Calculated properties

Task: estimate the r²SCAN result for MoRh6Sn (space group P4/mmm, No. 123).
Answer: cell volume V 116.4 Å³ and number of atoms in the cell 8

Task: estimate the r²SCAN result for WN2 (space group Fd-3m).
Answer: cell volume V (24 atoms) 620.1 Å³ and volume per atom 25.84 Å³

Task: estimate the PET-OMat-S (machine-learned potential) result for Ga3Al3N5P (space group Pmm2).
Answer: cell volume V 149.5 Å³ and number of formula units Z 1

Task: estimate the r²SCAN result for NbVMo2Pt8 (space group Fmmm, No. 69).
Answer: cell volume V 727.3 Å³ and number of atoms in the cell 48

Task: estimate the r²SCAN result for CaGa2S4 (space group I-4, No. 82).
Answer: cell volume V 325.5 Å³, number of formula units Z 2 and volume per atom 23.25 Å³

Task: estimate the GGA-PBEsol result for BaSrTi2O6 (space group P4/mmm, No. 123).
Answer: cell volume V 122.4 Å³ and number of atoms in the cell 10

Task: estimate the SevenNet-l3i5 (machine-learned potential) result for AgBiOTe (space group P4/nmm, No. 129).
Answer: cell volume V 174.3 Å³ and number of atoms in the cell 8

Task: estimate the SevenNet-l3i5 (machine-learned potential) result for Nb3N2 (space group R-3m, No. 166).
Answer: cell volume V (hexagonal axes, Z = 3) 190.4 Å³ and volume per atom 12.70 Å³

Q: What does r²SCAN give for WSi2O7 (space group Pa-3, No. 205)?
A: The cell volume V is 566.4 Å³, the number of atoms in the cell is 40 and the volume per atom is 14.16 Å³.

Q: What does r²SCAN give for Ag2PdO2 (space group Immm)?
A: The cell volume V (Z = 2) is 136.4 Å³.

Task: estimate the rev-vdW-DF2 result for Hf3PbO8 (space group Immm, No. 71).
Answer: cell volume V 308.7 Å³, number of formula units Z 2 and volume per atom 12.86 Å³

Q: What does r²SCAN give for LuInScAlO6 (space group R3, No. 146)?
A: The cell volume V (hexagonal axes, 30 atoms) is 346.0 Å³.

Q: What does GGA-PBEsol give for Fe4CoPt2Ni (space group Amm2, No. 38)?
A: The cell volume V (Z = 2) is 193.9 Å³.

Q: What does r²SCAN give for LaOsO3 (space group Pnma, No. 62)?
A: The cell volume V (Z = 4) is 252.6 Å³.

Task: estimate the r²SCAN+rVV10 result for Sr2Ca3Ga5Si5 (space group P-6m2).
Answer: cell volume V 332.4 Å³ and number of atoms in the cell 15

Task: estimate the GGA-PBEsol result for VTa8 (space group I4/mmm).
Answer: cell volume V (18 atoms) 309.6 Å³